We ran SevenNet-0 (machine-learned potential) on trigonal ZrNb2Si2C5 (P3m1, #156) and found that its formation enthalpy is -0.1 eV/atom.

We ran r²SCAN+U on tetragonal francium nickel fluoride Fr3Ni2F7 (I4/mmm, #139) and found that its convex hull distance ΔE_hull is 51 meV per atom, its D_calc is 7.13 g/cc and its formation energy per atom including spin-orbit coupling is -2.586 eV/atom.

When Pt on a lattice site in hcp Al (on 1 of 36 sublattice sites) is calculated with r2SCAN meta-GGA (remark: doubtful), the D(E) averaged from about 0.4 eV below to about 0.4 eV above EF is 0.353 states/eV per atom.

We ran r²SCAN shifted to the HSE06 gap on K2TeF7 (C2/c) and found that its calculated offset of the absorption onset above the band gap is 0.10 eV, its photon energy hν at the 10 per micron onset of direct absorption is 1.70 eV, its direct optical absorption coefficient α at λ = 589 nm is 0.00 per μm and its ideal solar cell efficiency for a 0.5 μm thick absorber with direct absorption only is 5.1 %.

We ran r2SCAN meta-GGA on tetragonal Li2SrSiSe4 (I-42m, #121) and found that its size of the Sr NMR quadrupolar coupling CQ is 8.43 MHz, its max. NQR freq. (Sr) is 1.40 MHz, its EFG tensor eigenvalue Vzz for Si is 0.29 ×10²¹ V/m², its EFG asymmetry parameter η at the Si site is 0.00, its EFG tensor eigenvalue Vzz for Se is 26.4 ×10²¹ V/m² and its EFG asymmetry parameter η at the Se site is 0.14.

We ran r2SCAN meta-GGA on orthorhombic Ga6AlPSb6 (Imm2, #44) and found that its me* is 0.05 m_e.

When the Si0.8125Ge0.1875/Si0.125Ge0.875 interface, pseudomorphic on Ge(001) is calculated with HSE06 with spin–orbit coupling, the conduction band offset Ec(Si0.125Ge0.875) − Ec(Si0.8125Ge0.1875) is 0.646 eV, the valence band offset Ev(Si0.8125Ge0.1875) − Ev(Si0.125Ge0.875) is -0.348 eV, the calculated Eg(Si0.8125Ge0.1875) is 0.513 eV and the calculated Eg(Si0.125Ge0.875) is 0.811 eV.

When a S-on-P substitution in monoclinic beryllium phosphide BeP2 (C2/c, #15) (crystallographic site 8f, atomic coordinates (0.17, 0.06, 0.92)) is calculated with HSE06 hybrid DFT (remark: further charges may be stable), the ε(+/0) − Ev is 0.99 eV and the Ec − ε(+/0) is 0.56 eV.

We ran r2SCAN meta-GGA on tetragonal MgHf2Rh2 intermetallic (P4/mbm, #127) and found that its interband ε2 at 3 eV is 13 and its interband ε2 at 5 eV is 11.

We ran HSE06 hybrid DFT on C28H32N6 (P-1) and found that its calculated minimum vertical gap between the valence and conduction bands is 4.51 eV and its calculated band-gap energy (incl. SOC) is 4.49 eV.

We ran r²SCAN with spin–orbit coupling on tetragonal MnCo2 intermetallic (I4/mmm, #139) and found that its spin magnetization is 2.34 T.

When orthorhombic Sr6Pt(CN2)2N3 (P2_12_12, #18) is calculated with r2SCAN meta-GGA, the convex hull distance ΔE_hull is 0.0 meV per atom, the E_coh is 4.96 eV/atom, the D_calc is 4.98 g/cc and the formation energy per atom including spin-orbit coupling is -0.879 eV/atom.

When orthorhombic SrAgZn2Sn intermetallic (Imm2, #44) is calculated with r2SCAN meta-GGA, the formation enthalpy is -0.3 eV/atom.

When ZrVAg (P4/nmm) is calculated with r2SCAN meta-GGA, the atomic volume is 18 Å^3/atom.

When triclinic NaCu(IO3)3 (P-1, #2) is calculated with r2SCAN meta-GGA, the net spin moment is 0.0 Bohr magnetons per atom.

We ran r2SCAN meta-GGA on orthorhombic ZrTiW intermetallic (Imma, #74) and found that its bulk modulus B is 155 GPa.